CsInO2 (space group P63/mmc) | PBEsol | unit cell volume 133.7 Å³ | number of formula units Z 2
tetragonal Cd5S2Se2Te (space group I-4m2, no. 119) | r2SCAN | conventional cell volume 571.2 Å³ | number of formula units Z 2 | volume per atom 28.56 Å³
monoclinic ScYNaKSe4 (space group P2/m, no. 10) | rev-vdW-DF2 | volume of the conventional unit cell 209.9 Å³ | number of formula units Z 1 | volume per atom 26.23 Å³
tetragonal AlCuCl4 (space group I-4, no. 82) | HSE06 | unit cell volume 334.4 Å³ | number of formula units Z 2 | volume per atom 27.87 Å³
triclinic SbP6Se3 (space group P1, no. 1) | r2SCAN+D4 | unit cell volume (Z = 2) 534.2 Å³ | volume per atom 26.71 Å³
triclinic Cu2MnAs2O8 (space group P-1, no. 2) | r2SCAN+U | conventional cell volume (13 atoms) 157.2 Å³
tetragonal NiBaS2 (space group P4/nmm, no. 129) | SevenNet-l3i5 (machine-learned potential) | unit-cell volume (8 atoms) 175.5 Å³
trigonal Sn2AuPd (space group P-3m1, no. 164) | PBEsol | unit cell volume (Z = 1) 84.97 Å³